According to r2SCAN meta-GGA, tetragonal Ag₃MgSc₂ in P4/mmm, no. 123 has an ε_1 at 633 nm of -3.6 and an optical dielectric constant (imaginary part, 633 nm) of 11.
At the r2SCAN meta-GGA level, tetragonal MgN₅Zr₄ in I4/m, no. 87 shows a ρ of 6.49 g/cc, a decomposition energy ΔE_d (compound minus competing phases) of 13 meV/atom, a cohesive energy per atom of 6.67 eV atom⁻¹ and a density of states at the Fermi level of 0.21 per eV per atom.
According to vdW-DF2, rhombohedral Hg₆S₂Se₅Zn in R3m, no. 160 has a formation enthalpy of -0.11 eV atom⁻¹.
According to HSE06 with spin–orbit coupling, rhombohedral As₂GeTe₄ in R3̄m, no. 166 has a smallest principal electron effective mass of 0.11 m_0, a largest principal electron effective mass of 0.71 m_0, an n-type DOS effective mass of 0.23 m_0, a 300 K effective density of conduction-band states N_C of 2.8e+18 cm^-3, a m_h of 0.15 m_0 and a m_h* in the lightest direction of 0.14 m_0.
According to r2SCANh, tetragonal B₈Cu₁₆Ga₆S₃₂ZnZr in I4̄, no. 82 has a formation enthalpy of -0.63 eV atom⁻¹.
At the r2SCAN+rVV10 level, the Mössbauer signal from 119Sn nuclei in monoclinic As₃SnTe₆ in P2₁/m, no. 11 shows a Sn IS vs. CaSnO₃ or SnO₂ of 2.68 mm/s, a Mössbauer quadrupole splitting of tin of -0.32 mm/s, a principal component of the electric field gradient at the tin site of 3.81 ×10²¹ V/m² and an electric field gradient asymmetry η at the tin nucleus of 0.16.
According to HSE06 hybrid DFT, hexagonal AlNbTi in P6₃/mmc, no. 194 has a density of electronic states g(E) within roughly 0.2 eV on either side of the Fermi level of 0.287 states/eV per atom.
At the r2SCAN meta-GGA level, Ti2V2Mo3 in C2/m shows a V quadrupolar coupling magnitude of 1.21 MHz and a highest-frequency V NQR line of 0.232 MHz.